Simulation summary

KRb2BP2 in No. 139 | r²SCAN | unit cell volume: 427.1 Å³ | number of atoms in the cell: 12 | volume per atom: 35.59 Å³
LaNiO3 in Pnma | r2SCAN+U | conventional cell volume: 227.8 Å³ | number of formula units Z: 4
tetragonal Ti<sub>4</sub>P<sub>5</sub> in I4/m | TPSS | volume of the unit cell: 297.2 Å³ | number of atoms in the cell: 18 | volume per atom: 16.51 Å³
RhCs2Cl4IBr in I4mm | r²SCAN | volume of the unit cell: 574.5 Å³ | number of formula units Z: 2
CrCo2Zn in Fm-3m | r²SCAN | unit-cell volume (16 atoms): 180.1 Å³
tetragonal NbAg<sub>2</sub>Cu in P4/mmm | r²SCAN | unit-cell volume (4 atoms): 66.95 Å³
monoclinic TaWZrS<sub>6</sub> in Cm | r2SCAN+D3(BJ) | cell volume (Z = 2): 356.5 Å³
rhombohedral Ga<sub>7</sub>N<sub>5</sub>As<sub>2</sub> in R3m | GFN1-xTB (tight binding) | unit-cell volume (hexagonal axes, Z = 3): 666.7 Å³